formula; symmetry; theory; remark; hole self-trapping energy [eV]
magnesium niobium nitride Mg2NbN3; No. 9; DFT-r2SCAN; no self-trapped carrier was found; 0.00